Compound; Space group; System; Functional; Net moment [μB per atom]
Na3Co(AsO4)(CO3); P21; -; r2SCAN+U; 0.00
Ti3W13; R-3m; -; DFT-r2SCAN; 0.00
Fe2NiZnC; P4/mmm; on the lattice of Fe2NiZnN; WC; 0.61
monoclinic TaNi3; -; -; DFT-PBE; 0.00
Sc4Np4O11; Pm; -; r2SCAN+U; 0.00
Nb; -; -; AM05; 0.00
La2CuRuO6; C2/m; -; DFT-r2SCAN; 0.30
SrNiRu2O8; C2/m; -; r2SCAN+U; 0.00